ErPtZn (Pnma, No. 62) by r²SCAN → imaginary part of the interband dielectric function at 0.5 eV 63, imaginary part of the interband dielectric function at 0.75 eV 46, imaginary part of the interband dielectric function at 1 eV 38, imaginary part of the interband dielectric function at 1.25 eV 36, imaginary part of the interband dielectric function at 1.5 eV 26, imaginary part of the interband dielectric function at 2 eV 12
C2Ga2Ta3Ti (P3m1, No. 156) by r²SCAN → imaginary part of the interband dielectric function at 0.5 eV 53, imaginary part of the interband dielectric function at 0.75 eV 28, imaginary part of the interband dielectric function at 1 eV 25, imaginary part of the interband dielectric function at 1.25 eV 28, imaginary part of the interband dielectric function at 1.5 eV 22, imaginary part of the interband dielectric function at 2 eV 17
Al3MgY2 (P6_3/mmc, No. 194) by r²SCAN → imaginary part of the interband dielectric function at 3 eV 16, imaginary part of the interband dielectric function at 5 eV 6.1
C2CrIn2Ti3 (P3m1, No. 156) by r²SCAN → imaginary part of the interband dielectric function at 3 eV 14, imaginary part of the interband dielectric function at 5 eV 11
Ga3Hf3Nb2 (P6_3/mcm, No. 193) by r²SCAN → imaginary part of the interband dielectric function at 0.5 eV 40, imaginary part of the interband dielectric function at 0.75 eV 29, imaginary part of the interband dielectric function at 1 eV 31, imaginary part of the interband dielectric function at 1.25 eV 31, imaginary part of the interband dielectric function at 1.5 eV 29, imaginary part of the interband dielectric function at 2 eV 25
Cu4Ge2La3Sn2 (Immm, No. 71) by r²SCAN → imaginary part of the interband dielectric function at 0.5 eV 24, imaginary part of the interband dielectric function at 0.75 eV 12, imaginary part of the interband dielectric function at 1 eV 17, imaginary part of the interband dielectric function at 1.25 eV 26, imaginary part of the interband dielectric function at 1.5 eV 23, imaginary part of the interband dielectric function at 2 eV 20
AgCa2Pt3Zn4 (P-4m2, No. 115) by r²SCAN → imaginary part of the interband dielectric function at 3 eV 8.3, imaginary part of the interband dielectric function at 5 eV 4.3
La2OScY (P4/mmm, No. 123) by r2SCAN+rVV10 → imaginary part of the interband dielectric function at 3 eV 9.1, imaginary part of the interband dielectric function at 5 eV 5.8
SbSeSn2 (P4/mmm, No. 123) by r2SCAN+rVV10 → imaginary part of the interband dielectric function at 3 eV 13, imaginary part of the interband dielectric function at 5 eV 3.2
Ni2Rh7Y3 (R-3m, No. 166) by r²SCAN → imaginary part of the interband dielectric function at 3 eV 16, imaginary part of the interband dielectric function at 5 eV 6.1
Ba2LaO6Rh (Fm-3m, No. 225) by r²SCAN → imaginary part of the interband dielectric function at 0.5 eV 1.0, imaginary part of the interband dielectric function at 0.75 eV 0.12, imaginary part of the interband dielectric function at 1 eV 0.06, imaginary part of the interband dielectric function at 1.25 eV 0.82, imaginary part of the interband dielectric function at 1.5 eV 1.6, imaginary part of the interband dielectric function at 2 eV 6.6
CPtTi3 (R-3c, No. 167) by r²SCAN → imaginary part of the interband dielectric function at 0.5 eV 43, imaginary part of the interband dielectric function at 0.75 eV 39, imaginary part of the interband dielectric function at 1 eV 37, imaginary part of the interband dielectric function at 1.25 eV 29, imaginary part of the interband dielectric function at 1.5 eV 20, imaginary part of the interband dielectric function at 2 eV 14
AsPdSn (F-43m, No. 216) by r²SCAN → imaginary part of the interband dielectric function at 0.5 eV 38, imaginary part of the interband dielectric function at 0.75 eV 5.2, imaginary part of the interband dielectric function at 1 eV 4.4, imaginary part of the interband dielectric function at 1.25 eV 13, imaginary part of the interband dielectric function at 1.5 eV 17, imaginary part of the interband dielectric function at 2 eV 24
IrSb2Sr (Immm, No. 71) by r2SCAN+rVV10 → imaginary part of the interband dielectric function at 3 eV 12, imaginary part of the interband dielectric function at 5 eV 9.3
SnMoO4 (I41md) by r²SCAN → imaginary part of the interband dielectric function at 0.5 eV 15, imaginary part of the interband dielectric function at 0.75 eV 5.5, imaginary part of the interband dielectric function at 1 eV 7.8, imaginary part of the interband dielectric function at 1.25 eV 3.7, imaginary part of the interband dielectric function at 1.5 eV 1.3, imaginary part of the interband dielectric function at 2 eV 0.14
KMg3In2 (Immm) by r²SCAN → imaginary part of the interband dielectric function at 0.5 eV 38, imaginary part of the interband dielectric function at 0.75 eV 30, imaginary part of the interband dielectric function at 1 eV 20, imaginary part of the interband dielectric function at 1.25 eV 14, imaginary part of the interband dielectric function at 1.5 eV 14, imaginary part of the interband dielectric function at 2 eV 27